GdHAt2 (space group P63/mmc) by rVV10 → unit cell volume (8 atoms) 234.2 Å³
CuNiS$_2$ (space group P6$_3$/mmc) by WC → cell volume 127.6 Å³, number of atoms in the cell 8